First-principles data

Within DD-RSH-CAM, the hydrogen interstitial in tetragonal lead titanate (P4mm) is found to have a PL FWHM (300 K, hole capture, initial charge 0) of 0.74 eV.
Al4 Zn2 Zr3 (C2/m) was studied in DFT-r2SCAN, where its (ρλ)_max (worst transport axis) equals 41.4 ×10⁻¹⁶ Ω m².
Within r2SCAN+rVV10 with independent particles and HSE06's gap, sodium pentazolate (C2/c) (gap: HSE06, wavelength: 589, thickness: 500) is found to have a polarization anisotropy of the absorption onset of 0.23 eV, an α(589 nm) of 0.00 per μm, a maximum theoretical power conversion efficiency (PCE) of a solar absorber layer 500 nm thick of 0.0 %, an independent-particle electronic dielectric constant of 2.40 and an Abbe number of 50.1.
Within DFT-r2SCAN, ScZrIrPt (F-43m) is found to have an E_form of -1.1 eV/atom.
Ge2 S4 Sn1 (C2/m) was studied in DFT-PBEsol, where its Voigt–Reuss–Hill shear modulus equals 14.57 GPa, its VRH-averaged elastic modulus E equals 38.81 GPa, its frequency of the highest optical mode at Γ in the computed cell equals 286.9 cm^-1, its isotropic Poisson ratio (VRH) equals 0.332, its polycrystalline longitudinal sound velocity equals 3.680 km/s and its aggregate shear-wave velocity V_S equals 1.846 km/s.
Within r2SCAN+U, vanadium(III) oxyfluoride (P1̄) (remark: the magnetic order is undecided) is found to have a net spin moment of 0.0 μ_B/atom.
Within r2SCAN with HSE06 band edges, an oxygen vacancy in K2NiF4-type dicalcium silicate (I4/mmm) (4c (0, 0.5, 0)) (remark: further charges may be stable) is found to have a N_unpaired (q = +2) of 0.00, a N_unpaired (q = +1) of 1 and a N_unpaired (q = 0) of 0.00.
Within r2SCAN+rVV10, amorphous Zn74W20In6 oxide (remark: a learned potential made the glass) is found to have an electronic dielectric constant of 3.92 and an ε(0) of 13.5.